Simulation summary

Ba2Mg(BO3)2 (R-3m), O vacancy
functional: r2SCAN with HSE06 band edges
double acceptor level (1-/2-) above Ev: 5.41 eV
double acceptor level (1-/2-) below Ec: 1.20 eV

Ruddlesden–Popper Nd2Ti2O5S2, V_O center, site 8g at 0 0.5 0.1
functional: r2SCAN with HSE06 band edges
remark: further charges may be stable; 4f levels left out
transition level (2+/0) above Ev: 1.67 eV
transition level (2+/0) below Ec: 0.36 eV

stannite-type Cu2HgSiTe4, Li_Hg center
functional: r2SCAN+rVV10 with HSE06 band edges
acceptor level (0/1-) above Ev: 0.02 eV
acceptor level (0/1-) below Ec: 0.82 eV

SrTiO3 (P4mm), Sr_Ti center
functional: HSE
remark: further charges may be stable; By its imaginary polar vibration the perfect crystal would distort at 0 K, and these numbers are for the undistorted form
double acceptor level (1-/2-) above Ev: 0.57 eV
double acceptor level (1-/2-) below Ec: 2.79 eV

β-Si3N4, Mg_Si–Hf_Si center
functional: HSE
acceptor level (0/1-) above Ev: 0.81 eV
acceptor level (0/1-) below Ec: 4.96 eV
double acceptor level (1-/2-) above Ev: 1.55 eV
double acceptor level (1-/2-) below Ec: 4.22 eV

NaPbB5O9 (P2_1/c), V_O center, site 4e at 0.43 0.63 0.73
functional: HSE
remark: further charges may be stable
transition level (2+/0) above Ev: 3.39 eV
transition level (2+/0) below Ec: 2.56 eV

cubic diamond (C), Mg_C center
functional: DD-RSH-CAM
donor level (1+/0) above Ev: 1.64 eV
donor level (1+/0) below Ec: 3.93 eV
acceptor level (0/1-) above Ev: 2.34 eV
acceptor level (0/1-) below Ec: 3.23 eV
double acceptor level (1-/2-) above Ev: 3.20 eV
double acceptor level (1-/2-) below Ec: 2.37 eV

SbP5O14 (Pnma), Cl_O center, site 8d at 0.01 0.63 0.16
functional: r2SCAN with HSE06 band edges
transition level (1+/1-) above Ev: 3.26 eV
transition level (1+/1-) below Ec: 3.07 eV

BiSb3Se6 (P2_1/m), V_Se center, site 2e at 0.59 0.25 0.91
functional: HSE
remark: further charges may be stable
transition level (2+/0) above Ev: 0.71 eV
transition level (2+/0) below Ec: 0.12 eV

ordered AgGaTe0.5Se1.5 (C2), H_i center
functional: r2SCAN+rVV10 with HSE06 band edges
transition level (1+/1-) above Ev: 0.99 eV
transition level (1+/1-) below Ec: 0.37 eV

SbO2F (Cc), V_O center, site 4a at 0.07 0.08 0.75
functional: DD-RSH-CAM
remark: further charges may be stable
transition level (2+/0) above Ev: 3.26 eV
transition level (2+/0) below Ec: 1.68 eV
acceptor level (0/1-) above Ev: 4.77 eV

AgBiP2S6 (P-1), V_Bi center
functional: r2SCAN+rVV10 with HSE06 band edges
remark: further charges may be stable
transition level (1+/1-) above Ev: 0.46 eV
transition level (1+/1-) below Ec: 1.45 eV
triple acceptor level (2-/3-) above Ev: 0.78 eV
triple acceptor level (2-/3-) below Ec: 1.13 eV

NaDySe2 (R-3m), Na_i center
functional: r2SCAN+rVV10 with HSE06 band edges
remark: 4f levels left out
donor level (1+/0) above Ev: 2.58 eV
donor level (1+/0) below Ec: 0.04 eV

Sr2V2O7 (C2/m), La_Sr center
functional: r2SCAN with HSE06 band edges
donor level (1+/0) above Ev: 4.03 eV
donor level (1+/0) below Ec: 0.86 eV

amorphous Hf33.33O66.67, Se_Hf center, mean over sites
functional: r²SCAN
remark: the same calculation in HSE06 failed its lab check; a learned potential made the glass
double donor level (2+/1+) above Ev: 1.23 eV
donor level (1+/0) above Ev: 0.29 eV
acceptor level (0/1-) above Ev: 2.76 eV
transition level (2+/0) above Ev: 0.76 eV

Sr3AlSb3 (Cmce), Te_Sb center, site 16g at 0.16 0.21 0.62
functional: HSE
remark: further charges may be stable
donor level (1+/0) above Ev: 1.00 eV
donor level (1+/0) below Ec: 0.03 eV

Zn2Si2SbAs3 (C2), P on Si's site
functional: HSE
donor level (1+/0) above Ev: 1.12 eV
donor level (1+/0) below Ec: 0.27 eV
acceptor level (0/1-) above Ev: 1.37 eV
acceptor level (0/1-) below Ec: 0.02 eV

ordered LiTa0.25Nb0.75O3 (R3), Cr_Li center, site 3a at 0 0 0.5
functional: r2SCAN with HSE06 band edges
remark: further charges may be stable
transition level (5+/4+) above Ev: 1.31 eV
transition level (5+/4+) below Ec: 3.72 eV
transition level (4+/3+) above Ev: 1.40 eV
transition level (4+/3+) below Ec: 3.63 eV
triple donor level (3+/2+) above Ev: 1.87 eV
triple donor level (3+/2+) below Ec: 3.16 eV

CsTmZnTe3 (Cmcm), Tm_Cs center
functional: HSE
remark: further charges may be stable; 4f levels left out
double donor level (2+/1+) above Ev: 1.31 eV
double donor level (2+/1+) below Ec: 0.78 eV
donor level (1+/0) above Ev: 1.70 eV
donor level (1+/0) below Ec: 0.39 eV

Ca2Ge (Fm-3m), As_Ge center
functional: HSE
donor level (1+/0) above Ev: 1.01 eV
donor level (1+/0) below Ec: 0.02 eV

antifluorite Mg2Ge, Mg_i center
functional: HSE
remark: further charges may be stable
double donor level (2+/1+) above Ev: 0.48 eV
double donor level (2+/1+) below Ec: 0.04 eV
donor level (1+/0) above Ev: 0.51 eV
donor level (1+/0) below Ec: 0.00 eV

BaSr2AlO4F (I4/mcm), V_Al center
functional: r2SCAN with HSE06 band edges
triple donor level (3+/2+) above Ev: 0.41 eV
triple donor level (3+/2+) below Ec: 5.71 eV
double donor level (2+/1+) above Ev: 1.05 eV
double donor level (2+/1+) below Ec: 5.07 eV
donor level (1+/0) above Ev: 1.37 eV
donor level (1+/0) below Ec: 4.75 eV

SrVO2(SeO3)F (Pbca), Ni_V center
functional: r2SCAN with HSE06 band edges
remark: further charges may be stable
double acceptor level (1-/2-) above Ev: 3.22 eV
double acceptor level (1-/2-) below Ec: 1.27 eV
triple acceptor level (2-/3-) above Ev: 4.03 eV

rutile SnO2 (P4_2/mnm), H_i–V_Sn center
functional: r²SCAN
remark: v_Sn–H_i can rearrange into a lower defect
triple acceptor level (2-/3-) above Ev: 1.29 eV